Q: What does PBEsol+DMFT give for NiPd$_4$In (space group No. 65)?
A: The electronic heat capacity coefficient γ is 31.584 mJ/(mol K²).

Q: What does PBEsol+DMFT give for Co4NiAu (space group P4/mmm)?
A: The electronic heat capacity coefficient γ is 133.08 mJ/(mol K²).

Q: What does r2SCAN give for V$_6$Ru$_5$Rh (space group No. 12)?
A: The energy above hull is 27 meV/atom, the cohesive energy is 5.73 eV/atom, the states at Fermi level is 0.55 per eV per atom, the unenhanced Sommerfeld coefficient is 15.7 mJ/(mol K²) and the density is 9.39 g/cm³.

Q: What does r2SCAN give for Mg$_4$Ag$_4$Ga$_3$ (space group No. 12)?
A: The energy above hull is 33 meV/atom, the cohesive energy is 2.57 eV/atom, the states at Fermi level is 0.25 per eV per atom, the unenhanced Sommerfeld coefficient is 6.6 mJ/(mol K²) and the density is 6.22 g/cm³.